We ran r2SCAN+rVV10 on Ag₂Sn₂Ge₃P₆ (space group I4̄2m) and found that its magnetic moment is 0.00 μB/formula unit.

When Lu2BiO2 (space group P-3m1) is calculated with r2SCAN+rVV10, the magnetic moment is 0.00 μB/formula unit.

When VMn2Sn (space group Fm-3m) is calculated with revPBE (remark: doubtful), the magnetic moment is 0.98 μB/formula unit.

We ran r²SCAN on monoclinic double perovskite Pb₂NiOsO₆ (remark: the magnetic order is undecided) and found that its magnetic moment is 0.00 μB/formula unit.

When lanthanum iron oxide (space group Imma) is calculated with GGA-PBEsol (remark: other calculations of this phase find no net moment), the magnetic moment is 2.96 μB/formula unit.

When Cu₃HfTa₃O₁₁ (space group P6₃/m) is calculated with r2SCAN+U, the magnetic moment is 0.00 μB/formula unit.

When monoclinic SiAs (space group C2/m) is calculated with optB86b-vdW, the magnetic moment is 0.00 μB/formula unit.

We ran r2SCAN+rVV10 on In₅As₃S₃ (space group Pmm2) and found that its magnetic moment is 0.00 μB/formula unit.